With r2SCAN+rVV10, we obtain for MgTeS₃ (R3c, rhombohedral) a dh of 26.8 pC/N, a minimum principal converse piezoelectric coefficient d with the field along the polar axis of -11.7 pC/N, a highest piezoelectric charge constant in shear of 48.6 pC/N and a k²_max (thickness-shear mode) of 15.8 %.